Within DFT-r2SCAN, a (110)-oriented tetragonal Ge1 Pb4 Te5 surface (space group I4) (thickness t = 14.2 Å) is found to have a surface electron affinity (EA) of 3.3 eV.

Within r2SCAN+rVV10, a (100)-oriented triclinic Al1 Ba2 S4 surface (space group P1̄) (S-terminated, with AlS beneath, from the bulk band edges) is found to have a surface electron affinity (EA) of 3.1 eV.

a (213̄4)-oriented rhombohedral Ca1 O2 V1 surface (space group R3̄m) (Ca1 O2 V1-terminated, with Ca1 O2 V1 beneath, from the bulk band edges) was studied in DFT-HSE06, where its surface electron affinity (EA) equals -0.5 eV.

Within DFT-r2SCAN, a (101̄0)-oriented hexagonal Ga1 Mn1 S7 Y3 surface (space group P6₃) (terminated by half a layer of Mn, with S beneath, from the bulk band edges) is found to have a surface electron affinity (EA) of 3.2 eV.